Simulation summary

PdNiSc2 in P4/mmm | r2SCAN | elastic stiffness C11 178 GPa | elastic stiffness C12 84.3 GPa | elastic stiffness C13 92.4 GPa | elastic stiffness C33 174 GPa | elastic stiffness C44 47.3 GPa | elastic stiffness C66 40.0 GPa
Sc2O5Se in P21/c | r2SCAN | elastic stiffness C11 138 GPa | elastic stiffness C12 52.2 GPa | elastic stiffness C13 55.3 GPa | elastic stiffness C22 165 GPa | elastic stiffness C23 68.1 GPa | elastic stiffness C33 213 GPa
Pb3Zr5P in P63/mcm | r2SCAN | elastic stiffness C11 216 GPa | elastic stiffness C12 73.8 GPa | elastic stiffness C13 60.7 GPa | elastic stiffness C33 170 GPa | elastic stiffness C44 64.3 GPa
CaPt(BO3)2 in R-3 | r2SCAN | elastic stiffness C11 285 GPa | elastic stiffness C12 110 GPa | elastic stiffness C13 96.0 GPa | elastic stiffness C33 150 GPa | elastic stiffness C44 55.2 GPa | elastic stiffness C14 28.0 GPa